Computed values

compound	symmetry	case	method	remark	result
Mg8Al	I4/mmm	-	DFT (r2SCAN)	-	interband contribution to ε2 at 3 eV 2.6; interband contribution to ε2 at 5 eV 0.51
Rb2AgPa2Se6	C2/m	-	r2SCAN+rVV10	-	E_above_hull 66 meV/atom; atomization energy per atom 4.55 eV/atom; mass per unit volume 5.67 g/cm^3; energy of formation including the spin-orbit interaction -1.398 eV/atom
Au (110) [Fm-3m]/RbAu (110) [Pm-3m] interface	-	-	r2SCAN+rVV10 with HSE06 band edges	this method failed a lab check: a barrier's change between two metals on one substrate	n-type SBH -0.116 eV; p-type SBH 0.296 eV
C14H18CuN4O14	P-1	-	r2SCAN+rVV10	-	valence-band separation Ev1 − Ev2 within the VBM spin channel 0.84 eV; absolute VBM↑–VBM↓ separation 0.48 eV
SrDy2O4	Pnma	-	hybrid DFT (HSE06)	4f levels left out	calculated min. direct gap 5.22 eV
Al2BiSb	I-42d	O substituting for Bi (O_Bi)	r2SCAN+rVV10 with HSE06 band edges	-	(1+/1-) defect level above the top of the valence band 0.40 eV; (1+/1-) defect level below the bottom of the conduction band 0.86 eV
BaGa2Si2O8	C2/c	Tb substituting for Ba (Tb_Ba), defect formation energy minimized over growth conditions	r2SCAN with HSE06 band edges	-	formation energy at the VBM for charge state -1 7.72 eV
Ba (110) deposited on LaScO3 (001)	-	-	r2SCAN+rVV10	-	interface distance d_int 1.87 Å
Hf3Rh4Ag	R-3m	-	DFT (r2SCAN)	-	silver electric field gradient (Vzz) 0.54 ×10²¹ V/m²; Ag-site field-gradient asymmetry parameter 0.00
Sm3CoGa2	Pnma	-	DFT (r2SCAN)	4f moments left out	magnetic moment 0.00 μB per atom
RaCd2P2	P-3m1	-	DFT-PBEsol	-	bulk modulus B0 56 GPa
amorphous Hf54Zr33Al13 oxide	-	-	r2SCAN with HSE06's shift	a learned potential made the glass	calculated E_Tauc 5.279 eV; n (λ = 633 nm) 2.088
gamma-LiFeO2	-	at 300 kelvin	r2SCAN+U	-	cubic-to-harmonic force ratio in percent at classical thermal displacements 16; four-phonon percentage of the total scattering rate of heat-carrying phonons 32; off-diagonal contribution to lattice thermal conductivity in percent 9
Ni8Ge2Sb	C2/m	-	DFT (r2SCAN)	-	450 nm reflectance 45 %; 550 nm reflectance 52 %; 633 nm reflectance 55 %; 650 nm reflectance 56 %
Bi3AsTe6	R3m	-	r2SCAN+rVV10 shifted to the HSE06 gap	-	n∞ 5.46; electronic part of the relative permittivity (εel) 29.9; 589 nm refractive index 6.85; optical birefringence (λ → ∞) 0.304; birefringence at 589 nm 1.398; lowest photon energy with direct absorption coefficient α_dir ≥ 1 μm⁻¹ 0.81 eV
SiBiP	Pc	-	r2SCAN+rVV10	-	silicon electric field gradient (Vzz) -0.52 ×10²¹ V/m²; Si-site field-gradient asymmetry parameter 0.63; bismuth electric field gradient (Vzz) -30.3 ×10²¹ V/m²; Bi-site field-gradient asymmetry parameter 0.08; magnitude of the Bi quadrupole coupling constant 309 MHz; maximum bismuth nuclear quadrupole resonance (NQR) frequency 51.4 MHz
CaBi2O6	P-31m	-	hybrid DFT (HSE06)	-	directionally averaged hole effective mass (harmonic mean) 3.861 mₑ
MoAlB4	Immm	-	DFT-PBEsol	-	isotropic aggregate VP 9.369 km s⁻¹; polycrystalline transverse sound velocity 5.526 km s⁻¹; elastic Debye temperature θD 894.0 K
Sc4GeAs2Se(10-1) surface	P2/m	outermost layer Sc2GeAs, subsurface Sc2AsSe and, on the other side, outermost layer Sc2AsSe, subsurface Sc2GeAs	DFT (r2SCAN)	-	average surface energy 0.73 J/m2; half the trace of the mean surface stress tensor (tensile positive) 1.7 N/m
In2Ni2BiSb	P-4m2	-	hybrid DFT (HSE06)	-	mean atomic volume 20.7 Å^3/atom
Y6Al2C	Fm-3m	-	DFT (r2SCAN)	-	ε′(633 nm) -2.2; imaginary part of the dielectric constant at a wavelength of 633 nm 16
Mn0.238Mg1.762Si	Fm-3m	disordered solid solution	hybrid DFT (HSE06)	-	calculated bandgap 0.46 eV
Mg3ZnIn2	Ibam	-	DFT (r2SCAN)	-	formation energy per atom -0.05 eV/atom
Ba6As2NSe	P21/c	-	r2SCAN+rVV10	-	number of 2p electrons per nitrogen atom in filled states 4.8; occupied N 2p band center relative to the Fermi level -1.89 eV; number of 4p electrons per selenium atom in filled states 5.3; occupied Se 4p band center relative to the Fermi level -3.51 eV
Ca4AsSbO	I4mm	+1.6% (100) biaxial strain, out-of-plane dimension fixed	r2SCAN+D3(BJ)	-	calculated minimum direct band gap 1.637 eV
YHfPt	P4/nmm	-	DFT (r2SCAN)	-	volume-normalized absorption cross section of a small nanosphere in water (400–700 nm) 20 μm²/μm³; volume-normalized absorption cross section of a small nanosphere in water (700–1350 nm) 6.3 μm²/μm³
BaV2O6	C2/m	-	DFT-PBEsol	-	average distance from the Ba site to its 6 nearest neighbors 2.607 Å
ScInN2	R3m	+0.75% [0001] uniaxial strain	DFT-PBEsol	-	frequency of the lowest Γ-point optical mode (negative values denote imaginary frequencies) 105.3 1/cm
CdMoO2(PO4)	P21/c	-	r2SCAN+U	-	density of states effective mass for electrons 18 mₑ; effective density of states in the conduction band at 300 K 1.9e+21 cm⁻³; energy offset of the next same-spin conduction band 0.08 eV; hole effective mass 29 mₑ; mh* (DOS) 12 mₑ; 300 K effective density of valence-band states NV 1e+21 cm⁻³
Mg2PaPuO8	Cmmm	-	hybrid DFT (HSE06)	-	calculated bandgap 2.19 eV
RbZnBe3F9	P-6c2	-	DFT (r2SCAN)	-	bulk-to-shear modulus ratio 2.26; longitudinal speed of sound 5.22 km s⁻¹; transverse sound velocity 2.76 km s⁻¹; average elastic wave velocity vm 3.08 km s⁻¹; θ_Debye 387 K; κph,min 1.1 W/m-K
Hf2Pt2AlSb	I-42d	-	DFT (r2SCAN)	-	CBM effective mass 0.80 mₑ